Computed values

langbeinite-type K<sub>2</sub>Ni<sub>2</sub>(SO<sub>4</sub>)<sub>3</sub>
functional: r²SCAN+U
convex hull distance ΔE<sub>hull</sub>: 0.0 meV/atom
theoretical density: 3.36 g/cm³

TmYO<sub>2</sub>(CN<sub>2</sub>) (P3m1, #156)
functional: r²SCAN
remark: 4f levels left out
convex hull distance ΔE<sub>hull</sub>: 3 meV/atom
theoretical density: 5.78 g/cm³

K3RbO2 (P-4m2)
functional: r²SCAN
convex hull distance ΔE<sub>hull</sub>: 9 meV/atom
cohesive energy of the solid: 2.63 eV/atom
theoretical density: 2.88 g/cm³

La2PdInO6 (P21/c)
functional: r²SCAN
convex hull distance ΔE<sub>hull</sub>: 61 meV/atom
cohesive energy of the solid: 5.57 eV/atom
theoretical density: 7.23 g/cm³

LiLa<sub>2</sub>HO<sub>3</sub> (Immm, #71)
functional: r²SCAN
convex hull distance ΔE<sub>hull</sub>: 0.0 meV/atom
cohesive energy of the solid: 5.69 eV/atom
theoretical density: 6.38 g/cm³
experimental value: density 6.4 g/cm³ (orthorhombic, approximate value)

C10H12MnN6O2Se2 (P21/c)
functional: r²SCAN+rVV10
convex hull distance ΔE<sub>hull</sub>: 227 meV/atom
cohesive energy of the solid: 4.67 eV/atom
theoretical density: 1.92 g/cm³

LiRaBiSe<sub>3</sub> (P2<sub>1</sub>/m, #11)
functional: r²SCAN+rVV10
convex hull distance ΔE<sub>hull</sub>: 0.0 meV/atom
cohesive energy of the solid: 3.63 eV/atom
theoretical density: 6.39 g/cm³
heat of formation with spin-orbit effects included: -1.256 eV/atom

HgGeI2 (R3m)
functional: r²SCAN+rVV10
convex hull distance ΔE<sub>hull</sub>: 113 meV/atom
cohesive energy of the solid: 2.08 eV/atom
theoretical density: 6.11 g/cm³
heat of formation with spin-orbit effects included: -0.119 eV/atom

SrBiCuS<sub>3</sub> (Pnma, #62)
functional: r²SCAN
convex hull distance ΔE<sub>hull</sub>: 0.0 meV/atom
cohesive energy of the solid: 3.87 eV/atom
theoretical density: 5.62 g/cm³
heat of formation with spin-orbit effects included: -1.015 eV/atom

RbSeH (P21/m)
functional: r²SCAN+rVV10
convex hull distance ΔE<sub>hull</sub>: 14 meV/atom
cohesive energy of the solid: 2.78 eV/atom
theoretical density: 3.25 g/cm³

Li<sub>4</sub>ErY<sub>3</sub>Se<sub>8</sub> (R-3m, #166)
functional: r²SCAN
convex hull distance ΔE<sub>hull</sub>: 0.0 meV/atom
theoretical density: 4.92 g/cm³

ScSb<sub>3</sub>S<sub>6</sub> (P2<sub>1</sub>/m, #11)
functional: r²SCAN+rVV10
convex hull distance ΔE<sub>hull</sub>: 50 meV/atom
cohesive energy of the solid: 3.85 eV/atom
theoretical density: 4.28 g/cm³
heat of formation with spin-orbit effects included: -0.736 eV/atom